Simulation summary

Within r2SCAN, W$_{2}$Fe$_{3}$Co in P6$_{3}$/mmc is found to have an energy above the convex hull of 197 meV/atom, a cohesive energy of 5.67 eV per atom, a D(E$_{F}$) of 0.76 per eV per atom, an unenhanced Sommerfeld coefficient γ of 10.74 mJ/(mol K²), a volumetric mass density of 12.95 g/cm³ and a formation energy E$_{f}$ calculated with spin–orbit coupling (SOC) of 0.117 eV per atom. La$_{5}$Rh$_{2}$Ga$_{5}$ in C2/m was studied in r2SCAN, where its energy above the convex hull equals 104 meV/atom, its cohesive energy equals 4.42 eV per atom, its D(E$_{F}$) equals 0.80 per eV per atom, its unenhanced Sommerfeld coefficient γ equals 22.7 mJ/(mol K²) and its volumetric mass density equals 6.96 g/cm³. NbAl5 in Cm was studied in PBEsol+DMFT, where its electronic heat capacity coefficient equals 5.376 mJ/(mol K²). La$_{3}$Pd$_{4}$Zn$_{4}$ in Immm was studied in r2SCAN, where its vibrational entropy at 50 K equals 81 J/(mol K), its vibrational entropy at 100 K equals 208 J/(mol K), its vibrational entropy at 200 K equals 377 J/(mol K), its vibrational entropy at 298 K equals 482 J/(mol K), its vibrational entropy at 600 K equals 671 J/(mol K) and its vibrational entropy at 1000 K equals 811 J/(mol K). Within PBEsol+DMFT, Mo$_{3}$VS$_{8}$ in P$\bar{6}$m2 (+0.75% biaxial strain in the (0001) plane) is found to have an electronic heat capacity coefficient of 12.53 mJ/(mol K²). Within r2SCAN, Mn$_{3}$Co$_{4}$Ge in I4/mmm is found to have an energy above the convex hull of 37 meV/atom, a cohesive energy of 4.25 eV per atom, a D(E$_{F}$) of 0.63 per eV per atom, an unenhanced Sommerfeld coefficient γ of 11.84 mJ/(mol K²) and a volumetric mass density of 8.55 g/cm³. Cu$_{7}$Ag in P$\bar{1}$ was studied in r2SCAN, where its energy above the convex hull equals 61 meV/atom, its cohesive energy equals 3.71 eV per atom, its D(E$_{F}$) equals 0.28 per eV per atom, its unenhanced Sommerfeld coefficient γ equals 5.28 mJ/(mol K²) and its volumetric mass density equals 9.40 g/cm³. TiTa(PO$_{4}$)$_{3}$ in R3c was studied in r2SCAN, where its vibrational entropy at 50 K equals 22 J/(mol K), its vibrational entropy at 100 K equals 71 J/(mol K), its vibrational entropy at 200 K equals 180 J/(mol K), its vibrational entropy at 298 K equals 275 J/(mol K), its vibrational entropy at 600 K equals 500 J/(mol K) and its vibrational entropy at 1000 K equals 695 J/(mol K). ScPtNiSn in F$\bar{4}$3m was studied in PBEsol+DMFT, where its electronic heat capacity coefficient equals 6.536 mJ/(mol K²). MnNi$_{2}$CuN in P4/mmm was studied in r2SCAN, where its energy above the convex hull equals 56 meV/atom, its cohesive energy equals 4.42 eV per atom, its D(E$_{F}$) equals 0.37 per eV per atom, its unenhanced Sommerfeld coefficient γ equals 4.30 mJ/(mol K²) and its volumetric mass density equals 7.74 g/cm³. Ti5ZnSb2 in I4/mcm was studied in r2SCAN, where its energy above the convex hull equals 0.0 meV/atom, its cohesive energy equals 4.25 eV per atom, its D(E$_{F}$) equals 0.69 per eV per atom, its unenhanced Sommerfeld coefficient γ equals 13.04 mJ/(mol K²), its volumetric mass density equals 6.48 g/cm³ and its formation energy E$_{f}$ calculated with spin–orbit coupling (SOC) equals -0.502 eV per atom. Within r²SCAN+rVV10, glassy Si$_{0.91}$Sr$_{0.09}$O$_{0.47}$N$_{0.96}$ (remark: a learned potential made the glass) is found to have a S$_{vib}$(300 K) of 1.46 k_B per atom and a zero-point vibrational energy (ZPVE) of 105 meV/atom. Within r2SCAN, CeGdPt$_{6}$ in P4/mmm is found to have an energy above the convex hull of 0.0 meV/atom, a cohesive energy of 6.28 eV per atom, a D(E$_{F}$) of 0.43 per eV per atom, an unenhanced Sommerfeld coefficient γ of 8.08 mJ/(mol K²), a volumetric mass density of 17.29 g/cm³ and a formation energy E$_{f}$ calculated with spin–orbit coupling (SOC) of -0.979 eV per atom. Within r²SCAN+U, olivine-type CaMnGeO$_{4}$ is found to have a vibrational entropy at 50 K of 7.7 J/(mol K), a vibrational entropy at 100 K of 33.6 J/(mol K), a vibrational entropy at 200 K of 91.7 J/(mol K), a vibrational entropy at 298 K of 140.7 J/(mol K), a vibrational entropy at 600 K of 246.4 J/(mol K) and a vibrational entropy at 1000 K of 331.8 J/(mol K). ordered Zr$_{0.75}$Ti$_{0.25}$Ru in Pmmm was studied in r2SCAN, where its energy above the convex hull equals 32 meV/atom, its cohesive energy equals 6.59 eV per atom, its D(E$_{F}$) equals 0.25 per eV per atom, its unenhanced Sommerfeld coefficient γ equals 1.18 mJ/(mol K²) and its volumetric mass density equals 9.06 g/cm³. Within r2SCAN, Ba2Ru2Ga5 in P4/mmm is found to have an energy above the convex hull of 52 meV/atom, a cohesive energy of 3.87 eV per atom, a D(E$_{F}$) of 0.25 per eV per atom, an unenhanced Sommerfeld coefficient γ of 5.31 mJ/(mol K²) and a volumetric mass density of 5.83 g/cm³. LaCuZn$_{2}$Al in Imm2 was studied in r2SCAN, where its energy above the convex hull equals 41 meV/atom, its cohesive energy equals 3.24 eV per atom, its D(E$_{F}$) equals 0.63 per eV per atom, its unenhanced Sommerfeld coefficient γ equals 7.35 mJ/(mol K²) and its volumetric mass density equals 6.28 g/cm³. ScMg$_{2}$Pd$_{9}$ in P4/mmm was studied in r2SCAN, where its energy above the convex hull equals 10 meV/atom, its cohesive energy equals 4.29 eV per atom, its D(E$_{F}$) equals 0.96 per eV per atom, its unenhanced Sommerfeld coefficient γ equals 27.1 mJ/(mol K²) and its volumetric mass density equals 9.46 g/cm³. ordered Cd$_{0.5}$Zn$_{0.5}$Te$_{0.75}$Se$_{0.25}$ in C2 was studied in r²SCAN+rVV10, where its vibrational entropy at 50 K equals 16.2 J/(mol K), its vibrational entropy at 100 K equals 37.4 J/(mol K), its vibrational entropy at 200 K equals 67.0 J/(mol K), its vibrational entropy at 298 K equals 86.0 J/(mol K), its vibrational entropy at 600 K equals 120.2 J/(mol K) and its vibrational entropy at 1000 K equals 145.6 J/(mol K). The (100) surface plane of SmRuGe in P4/nmm (6.4 Å film) was studied in PBEsol+DMFT, where its electronic heat capacity coefficient equals 7.305 mJ/(mol K²). Within r²SCAN+rVV10, harmonic, PBrCl$_{4}$ in P4/nmm is found to have an ω$_{upper}$/ω$_{lower}$ of the lowest phonon gap (r2SCAN, 1 if none) of 1.51, a ZPVE (r²SCAN) of 40.4 meV/atom and a r2SCAN phonon entropy S$_{ph}$(298 K) of 213.6 J/(mol K). V$_{6}$Rh$_{5}$Pd in Pm was studied in r2SCAN, where its energy above the convex hull equals 31 meV/atom, its cohesive energy equals 5.33 eV per atom, its D(E$_{F}$) equals 0.54 per eV per atom, its unenhanced Sommerfeld coefficient γ equals 15.1 mJ/(mol K²) and its volumetric mass density equals 9.44 g/cm³. GdZrAu2Ga2 in P-6m2 was studied in r2SCAN, where its energy above the convex hull equals 8 meV/atom, its cohesive energy equals 4.47 eV per atom, its D(E$_{F}$) equals 0.42 per eV per atom, its unenhanced Sommerfeld coefficient γ equals 5.94 mJ/(mol K²), its volumetric mass density equals 10.92 g/cm³ and its formation energy E$_{f}$ calculated with spin–orbit coupling (SOC) equals -0.794 eV per atom. ZrCoSi in P4/nmm was studied in PBEsol+DMFT, where its electronic heat capacity coefficient equals 7.872 mJ/(mol K²).